1. LaPuO2Br2 (space group P4mm): r²SCAN+rVV10 abs(m$_{spin}$) on Pu (SOC) 4.21 μB, spin contribution to the total magnetic moment with SOC 4.84 μB per formula unit